First-principles data

Compound	Symmetry	Functional	Result
Mn2TlAsS	I4mm, no. 107	r2SCAN	conventional cell volume (Z = 2) 231.3 Å³
La2YIr	Pnma, no. 62	r2SCAN	volume of the conventional unit cell 486.4 Å³; number of formula units Z 4; volume per atom 30.40 Å³
KW2O6	P4/mmm	r2SCAN	volume of the unit cell 114.9 Å³; number of atoms in the cell 9
Hf2RuGe	P21/m	SevenNet-0 (machine-learned potential)	cell volume 147.0 Å³; number of atoms in the cell 8
Cs2SnO2	P2_1/c, no. 14	r2SCAN+rVV10	unit cell volume 549.2 Å³; number of formula units Z 4
Li2O	P4_2/mnm, no. 136	r2SCAN+D3(BJ)-ATM	conventional cell volume 54.99 Å³; number of formula units Z 2
BaAgO2Cl	Fmmm, no. 69	r2SCAN+rVV10	conventional cell volume 779.2 Å³; number of atoms in the cell 40
MnNi3C	Pm-3m, no. 221	PBE	unit cell volume (Z = 1) 54.65 Å³